HSE06 predicts that Rh4As4Te3S [Cm] has a cell volume of 463.7 Å³ and a number of formula units Z of 2.

r2SCAN+rVV10 predicts that Pb3O4 [Pbam, orthorhombic] has a cell volume (14 atoms) of 230.6 Å³.

PET-OMat-S (machine-learned potential) predicts that V3HfO8 [C2/m, monoclinic] has a cell volume (24 atoms) of 261.6 Å³.

r2SCAN+U gives Fe4P3O12 [Cc, monoclinic] a cell volume (76 atoms) of 901.4 Å³.

r²SCAN predicts that Al4As2O9 [Pbam, orthorhombic] has a cell volume of 337.8 Å³ and a number of formula units Z of 2.

r2SCAN+rVV10 gives GeSb2Se5 [C2/m] a cell volume (32 atoms) of 905.9 Å³.

MACE-MPA-0 (machine-learned potential) predicts that Ac3O4Br [P4/mmm, tetragonal] has a cell volume of 179.2 Å³, a number of atoms in the cell of 8 and a volume per atom of 22.40 Å³.

HSE06 gives MoVZrGe2 [Pmc21, orthorhombic] a cell volume of 159.9 Å³ and a number of formula units Z of 2.